According to PBEsol+SOC, Cu$_{4}$FeS$_{4}$ in I-42m has a net magnetic moment of 4.00 μB/formula unit.

At the r2SCAN+rVV10 level, Pd$_{2}$MnO$_{6}$ in P-31m shows a net magnetic moment of 3.00 μB per formula unit.

At the DFT-r2SCAN level, YS$_{2}$VO$_{8}$ in Aem2 shows a net magnetic moment of 0.00 μB/formula unit.

According to r2SCAN+rVV10, Sn$_{2}$TlCl$_{5}$ in I4/mcm has a total magnetic moment of 0.00 μB per formula unit.

According to r2SCAN+U, NiCr2ZrO6 in Pna21 has a net magnetic moment of 0.00 μB/formula unit.

At the DFT-PBE level, ZnNiSc in Pnma shows a net magnetic moment of 0.00 μB per formula unit.

At the r2SCAN+D4 level, rock-salt EuTe in Fm-3m shows a net magnetic moment of 7.0 μB/formula unit.

At the DFT-r2SCAN level, GeMo$_{2}$N$_{4}$ in Cmc2$_{1}$ shows a magnetic moment of 0.00 μB/formula unit.